- La$_2$Co$_4$Ge$_3$Sb (space group P4mm): r2SCAN volume per atom 18.2 Å3/atom